We ran r2SCAN on GaAlO₃ (Pna2₁, no. 33) and found that its static relative permittivity is 11.8. We ran r2SCAN on GaV₂S₄ (Imm2, no. 44) and found that its absolute value of eQV_zz/h at the vanadium nucleus is 5.66 MHz and its highest nuclear quadrupole resonance frequency of vanadium is 1.12 MHz. We ran r2SCAN on double perovskite Ba₂HoSbO₆ and found that its effective longitudinal optical phonon frequency is 56 meV. We ran r2SCAN+U on Ca₃CoAl₄O₁₀ (Pca2₁, no. 29) and found that its cobalt 3d occupation number per atom is 7.2, its centre of gravity of the occupied Co 3d states with respect to the top of the valence band is -2.53 eV, its aluminum 3p occupation number per atom is 0.7, its centre of gravity of the occupied Al 3p states with respect to the top of the valence band is -4.27 eV, its oxygen 2p occupation number per atom is 5.3 and its centre of gravity of the occupied O 2p states with respect to the top of the valence band is -3.20 eV. When Nb₂MoCr (P4/mmm, no. 123) is calculated with r2SCAN, the plasma frequency ω_p is 5.63 eV, the root mean square (RMS) electron velocity on the Fermi surface is 4.99 ×10⁵ m/s, the ρ·λ is 8.41 ×10⁻¹⁶ Ω m², the ω_p,min is 4.22 eV, the highest plasma frequency ω_p in any direction is 6.21 eV and the ρ × λ (best axis) is 6.94 ×10⁻¹⁶ Ω m². We ran r2SCAN+rVV10 on TlAg₂SnCl₈ (P-1, no. 2) and found that its plasma frequency ω_p is 1.67 eV, its root mean square (RMS) electron velocity on the Fermi surface is 3.77 ×10⁵ m/s, its ρ·λ is 67.9 ×10⁻¹⁶ Ω m², its ω_p,min is 0.37 eV, its highest plasma frequency ω_p in any direction is 2.79 eV and its ρ × λ (best axis) is 24.1 ×10⁻¹⁶ Ω m². When GaGe₂Si₄As (R3m, no. 160) is calculated with r2SCAN, the average sound velocity v_m is 4.33 km/s, the maximum sound velocity over all directions is 6.89 km/s, the minimum acoustic velocity v_min over all propagation directions is 3.41 km/s, the acoustic impedance Z (polycrystal) is 25.3 MRayl and the minimum lattice thermal conductivity at 300 K (Cahill model) is 0.91 W/m·K. When Sc₄Ga₂O (I4/mmm, no. 139) is calculated with r2SCAN, the B_0 is 94 GPa. We ran r2SCAN+rVV10 on K₂NaAgCl₄ (Imma, no. 74) and found that its V/N is 25.2 Å3/atom. We ran HSE06 on Sr₄BiSbO (I4mm, no. 107) and found that its computed band gap E_g is 1.52 eV. We ran r2SCAN on SrRuIn₄ (Cmcm, no. 63) and found that its average Bader volume per Sr atom is 19.8 Å3, its average Bader volume per Ru atom is 23.1 Å3 and its average Bader volume per In atom is 26.0 Å3. When Ba₄TiIr₃O₁₂ (R-3m, no. 166) is calculated with r2SCAN, the Ti–O nearest-neighbor distance is 1.98 Å, the Ir–O nearest-neighbor distance is 2.01 Å and the Ba–O nearest-neighbor distance is 2.82 Å. When Sr2Ca2SbAsO (I4mm) (at 300 K) is calculated with r2SCAN+rVV10, the frequency ω at which the normalized cumulative κ_L of 100 nm grains reaches 50% is 75 cm-1 and the frequency ω at which the normalized cumulative κ_L of 100 nm grains reaches 90% is 242 cm-1. When Mg₅Rh₃ (Cmmm, no. 65) is calculated with r2SCAN, the ε_2^inter(0.5 eV) is 78, the ε_2^inter(0.75 eV) is 68, the ε_2^inter(1 eV) is 44, the ε_2^inter(1.25 eV) is 30, the ε_2^inter(1.5 eV) is 24 and the ε_2^inter(2 eV) is 16. When Rh₂Sn₃Pb (Fmm2, no. 42) is calculated with HSE06, the V/N is 20.0 Å3/atom. We ran HSE06 on HfSnO (P3m1, no. 156) and found that its V/N is 21.5 Å3/atom. When NdMnSbO (P4/nmm, no. 129) (at 600 kelvin) is calculated with r2SCAN, the frequency ω at which the normalized cumulative κ_L of 100 nm grains reaches 50% is 70 cm-1 and the frequency ω at which the normalized cumulative κ_L of 100 nm grains reaches 90% is 348 cm-1. We ran r2SCAN+rVV10 on Li₂AlBr₅ (Pnnm, no. 58) and found that its aluminum 3p occupation number per atom is 1.5, its bromine 4p occupation number per atom is 5.5 and its centre of gravity of the occupied Br 4p states with respect to the top of the valence band is -1.44 eV. We ran r2SCAN on PbPtNpO6 (P-31c) and found that its energy above the convex hull is 54 meV/atom, its E_coh per atom is 5.15 eV atom⁻¹, its theoretical density is 8.96 g/cm3 and its ΔE_f with SOC is -1.829 eV atom⁻¹. When PdSe2 (C2/c) is calculated with r2SCAN, the energy separation ΔE to the next valence band is 0.31 eV. When C₁₂H₁₆O₂ (P-1, no. 2) is calculated with r2SCAN+rVV10, the C24 is -0.6 GPa, the C25 is 0.3 GPa, the C26 is -3.4 GPa, the C34 is 2.1 GPa, the C35 is 1.2 GPa and the C36 is 1.9 GPa. We ran r2SCAN on the (11-2) FeSiB surface (C2/m, no. 12) and found that its surface energy per unit area is 1.99 J/m^2. We ran r2SCAN with HSE06 band edges on Mg on Dy's site in RbDyO2 (R-3m) and found that its 300 K emission peak width (FWHM) for capture of a CBM electron by the 0 charge state is 0.67 eV. When Rb₂Na₂ThO₄ (C2/m, no. 12) is calculated with r2SCAN, the static relative permittivity is 9.6.